GaNi₄Ge₃ (Pmc2₁) by r²SCAN+rVV10 => a-axis plasma frequency 6.07 eV, intraband plasma frequency for b-axis polarisation 2.88 eV, Drude plasma frequency for E ∥ c 3.95 eV, highest Drude plasma frequency along any direction 6.07 eV
ZnAuBa (P6₃/mmc) by r2SCAN => a-axis plasma frequency 4.97 eV, intraband plasma frequency for b-axis polarisation 4.97 eV, Drude plasma frequency for E ∥ c 4.45 eV
FeB-type PtY by r²SCAN+rVV10 => a-axis plasma frequency 4.06 eV, intraband plasma frequency for b-axis polarisation 4.27 eV, Drude plasma frequency for E ∥ c 3.16 eV, highest Drude plasma frequency along any direction 4.27 eV